First-principles data

With r2SCAN+rVV10 shifted to the HSE06 gap, we obtain for monoclinic VSe₃ (space group P2₁/m, no. 11) a calculated onset–gap separation (E_onset − E_gap) of 0.23 eV, a direct absorption onset at α = 10 μm⁻¹ of 1.86 eV, a direct absorption coefficient at 589 nm of 15 per μm and a η_max of an ideal 0.5 μm thick solar cell (direct transitions only) of 20.8 %.
With DFT-r2SCAN, we obtain for monoclinic MnCe₈S₁₇ (space group C2/m, no. 12) a volume of 22.7 Å3/atom.
Calculations on triclinic Sn₂Pb₂Ba₃Ge₂ (space group P-1, no. 2) with r2SCAN+rVV10 yield a volume of 33.5 Å3/atom.
With HSEsol, we obtain for a (001)-oriented surface of monoclinic ZnCsBr₃ (space group C2/m, no. 12) (5.8 Å slab) a calculated bandgap of 5.44 eV.